Calculated properties

Formula; Space group; Functional; Result
Rh4MnCa2Ge3; P-4m2, tetragonal; r2SCAN; "nearest neighbours (Rh–Ge) 2.45 Å; nearest neighbours (Mn–Rh) 2.49 Å; nearest neighbours (Ca–Rh) 3.19 Å"
Cr2PbTl2O8; R-3m, rhombohedral; r2SCAN+rVV10; "density 7.00 g/cm³; energy above competing phases -8 meV/atom; cohesive energy 4.59 eV/atom"
CdTeF6; R-3, rhombohedral; r2SCAN; "electron mass (in the ab plane) 1.0 m_e; electron mass (along c) 0.71 m_e"
Zn7Ir5Ca; Imm2, orthorhombic; r2SCAN; "shear modulus 60.3 GPa; Young's modulus 160 GPa; Poisson ratio 0.32; density 11.9 g/cm³; hydrostatic bulk modulus 149 GPa; universal anisotropy index 0.74"